{"formula": "Tl2CuF8", "sg": "C2/m", "xc": "r²SCAN shifted to the HSE06 gap", "n(589 nm) nearly ⊥ ab": 1.70, "n(589 nm) at 7° from the a axis": 1.77, "refractive index at 589 nm for light polarized along b": 1.78}
{"formula": "SrCaAuSb", "sg": "F-43m", "xc": "r²SCAN+rVV10", "average partial charge on strontium by Bader partitioning [e]": 1.38, "average partial charge on calcium by Bader partitioning [e]": 1.42, "average partial charge on gold by Bader partitioning [e]": -1.17, "average partial charge on antimony by Bader partitioning [e]": -1.62}
{"formula": "Li3CrH7", "sg": "Cm", "xc": "r²SCAN shifted to the HSE06 gap", "RI (long-wavelength limit)": 1.96, "high-frequency dielectric constant ε_∞": 3.86, "real part of the complex refractive index at 589 nm": 2.03, "optical anisotropy Δn in the long-wavelength limit": 0.091, "birefringence Δn at 589 nm": 0.097, "Abbe no.": 22}
{"formula": "CaPbMo2O8", "sg": "P-3m1", "xc": "r²SCAN shifted to the HSE06 gap + spin-orbit coupling", "RI (long-wavelength limit)": 1.94, "high-frequency dielectric constant ε_∞": 3.78, "real part of the complex refractive index at 589 nm": 2.00, "optical anisotropy Δn in the long-wavelength limit": 0.011, "birefringence Δn at 589 nm": 0.001, "Abbe no.": 25}
{"formula": "ordered In0.5Al0.5P0.5Sb0.5", "sg": "P2221", "xc": "HSE", "compression modulus [GPa]": 62}
{"formula": "zeta-Mn2N", "case": "double counting: following, kelvin: 600", "xc": "r²SCAN+DMFT at 600 K", "magnetic-ion share of the DMFT DOS at the gap edge where that share is smaller (0 if gapless or if a wide band sets the gap) [%]": 0.00}
{"formula": "In3GeO6", "sg": "Cmc21", "xc": "r²SCAN", "daylight transmission at 10 nm thickness [%]": 96, "bandwidth of hyperbolic dispersion [eV]": 0.00, "absorptive part ε_2 of the interband dielectric function averaged from 800 to 2500 nm": 1.9}
{"formula": "ScNbSb", "sg": "I4/mmm", "xc": "r²SCAN", "cell volume per atom [Å3/atom]": 21.2}
{"formula": "PdPtF6", "sg": "R-3", "case": "at 600 K", "xc": "r²SCAN", "frequency at 50% cumulative lattice thermal conductivity for 100 nm grains [cm⁻¹]": 59, "frequency at 90% cumulative lattice thermal conductivity for 100 nm grains [cm⁻¹]": 108}
{"formula": "CsCl-type TiNi", "experiment": "C44 = 40 GPa (B2)", "xc": "HSE", "single-crystal elastic constant C33 [GPa]": 222, "single-crystal elastic constant C44 [GPa]": 114, "single-crystal elastic constant C66 [GPa]": 114}
{"formula": "InSeS", "sg": "P21/c", "xc": "DFT-LDA", "E_f [eV/atom]": -0.44}
{"formula": "Sc8Co2In", "sg": "Imm2", "xc": "r²SCAN", "elastic constant C11 [GPa]": 120, "elastic constant C12 [GPa]": 41.4, "elastic constant C13 [GPa]": 46.8, "elastic constant C22 [GPa]": 118, "elastic constant C23 [GPa]": 46.6, "elastic constant C33 [GPa]": 112}